Zr2NiAs2(0001) surface (P6_3/mmc, #194), outermost layer a half layer of As, subsurface Zr | DFT-r2SCAN | E_surf: 1.9 J/m^2
UAsP(001) surface (P4/nmm, #129), outermost layer P, subsurface U | DFT-r2SCAN | E_surf: 0.8 J/m^2
disilver selenide(210) surface (Pnma, #62) | r2SCAN+rVV10 | E_surf: 0.6 J/m^2
AgBiOS(001) surface (P4/nmm, #129) | r2SCAN+rVV10 | E_surf: 0.8 J/m^2
Ca2Pt6B(100) surface (Fm-3m, #225), outermost layer a half layer of Ca2Pt2, subsurface Pt4B | DFT-r2SCAN | E_surf: 1.9 J/m^2
Sc4PdIn3(110) surface (P4/mmm, #123), 9.3 Å thick film | r2SCAN+D3(BJ) (remark: doubtful: it includes the strain energy of another functional's geometry) | E_surf: 1.3 J/m^2
delta-diyttrium trisulfide(103) surface | r2SCAN+rVV10 | E_surf: 0.7 J/m^2
Y4Co4Ga(010) surface (C2/m, #12), 6.0 Å thick film | DFT-HSE06 (remark: doubtful: it includes the strain energy of another functional's geometry) | E_surf: 0.7 J/m^2
CaPb4Se5(110) surface (P4/nmm, #129) | r2SCAN+rVV10 | E_surf: 0.4 J/m^2
AlB2-type manganese diboride(10-11) surface, outermost layer B, subsurface Mn | DFT-r2SCAN | E_surf: 1.7 J/m^2
BaCa2Y6O12 (P-6), (10-10) surface | DFT-r2SCAN | E_surf: 1.0 J/m^2
gittinsite (CaZrSi2O7), (11-1)-oriented surface | DFT-r2SCAN | E_surf: 1.5 J/m^2
Sc2Cu17(10-10) surface (R-3m, #166) | DFT-r2SCAN | E_surf: 1.6 J/m^2
phosphorus nitride imide(001) surface (P2_12_12_1, #19), outermost layer N, subsurface H | DFT-r2SCAN | E_surf: 1.5 J/m^2
Zr5Si2Te (I4/mcm), (001) surface, ending in half a plane of Te over 2 Zr | DFT-r2SCAN | E_surf: 1.3 J/m^2
Ba4P2O(131) surface (Cmce, #64) | DFT-r2SCAN | E_surf: 0.5 J/m^2
Ti7WRu6 (R-3), (3-1-21) surface | DFT-r2SCAN | E_surf: 3.0 J/m^2
Sc3Rh2Al (P4/mmm), (110) surface, 4.6 Å film | HISS (remark: doubtful: it includes the strain energy of another functional's geometry) | E_surf: 1.6 J/m^2
La4PtTe2S(100) surface (P2/m, #10), outermost layer a half layer of TeS, subsurface La | r2SCAN+rVV10 | E_surf: 1.1 J/m^2
Cs4RbSiBiAs2(101) surface (P2_1/m, #11) | DFT-r2SCAN (remark: perhaps lowered by a distortion) | E_surf: 0.1 J/m^2
NaAuF2(01-12) surface (R-3m, #166) | DFT-r2SCAN | E_surf: 0.3 J/m^2
chalcopyrite copper thiogallate(111) surface | r2SCAN+rVV10 (remark: may be polar) | E_surf: 0.9 J/m^2
lead pyrotantalate(001) surface (C2/c, #15) | r2SCAN+rVV10 | E_surf: 0.9 J/m^2
CdIn4P4Se(11-20) surface (R3m, #160), outermost layer CdIn4P4Se, subsurface CdIn4P4Se | r2SCAN+rVV10 | E_surf: 0.8 J/m^2
C2SO4F4(20-1) surface (P2_1/c, #14) | r2SCAN+rVV10 | E_surf: 0.1 J/m^2
AgTe2Se4(010) surface (P-1, #2), outermost layer a half layer of Te, subsurface Se | r2SCAN+rVV10 | E_surf: 0.3 J/m^2
SrCaCu2As2 (P-3m1), (11-20) surface, 6.3 Å film | SevenNet-0 (machine-learned potential) | E_surf: 0.8 J/m^2
Fe3Ni2 (Pmna), (001) surface, 11.3 Å film | DFT (LDA) (remark: doubtful: it includes the strain energy of another functional's geometry) | E_surf: 3.0 J/m^2
In2Al2NP3(11-20) surface (P3m1, #156), 9.6 Å thick film | DFT-PBEsol | E_surf: 0.7 J/m^2
Y9Co8Al7(102) surface (Pm, #6) | DFT-r2SCAN | E_surf: 1.1 J/m^2
InAl4P2As3(100) surface (Imm2, #44), 6.0 Å thick film | optB86b-vdW (remark: doubtful: it includes the strain energy of another functional's geometry) | E_surf: 1.0 J/m^2
ZnV2O4(111) surface (Fd-3m, #227) | DFT-r2SCAN | E_surf: 1.6 J/m^2